{"compound": "Mn7C3", "space_group": "Pnma", "method": "DFT (r2SCAN)", "total spin moment [μB/formula unit]": 0.00}
{"compound": "CrP2O7", "space_group": "P2_1, #4", "method": "r2SCAN+U", "total spin moment [μB/formula unit]": 2.0}
{"compound": "AgCo3Cr4O12", "space_group": "Im-3, #204", "method": "DFT (r2SCAN)", "remark": "another spin order may be lower", "total spin moment [μB/formula unit]": 4.0}
{"compound": "Fe4CoAl5", "space_group": "P4/mmm", "method": "DFT (LDA)", "remark": "other calculations of this phase find no net moment", "total spin moment [μB/formula unit]": 2.21}